Computed values

* samarium bismuth oxide SmBi3O6 (Ia-3), (111) surface plane: r2SCAN meta-GGA γ_surf 0.5 J m⁻²
* Ni-Al compound Ni3Al7 (Im-3m), (110) surface plane, top layer half a layer of Al, then Ni: r2SCAN meta-GGA γ_surf 1.6 J m⁻²
* yttrium tin sulfide Y5SnS4 (I4/m), (100) surface plane, 13.3 Å film: r²SCAN+D3(BJ)-ATM γ_surf 1.0 J m⁻²
* ordered Ta0.5Nb0.5O2(100) (I41): r2SCAN meta-GGA γ_surf 1.3 J m⁻²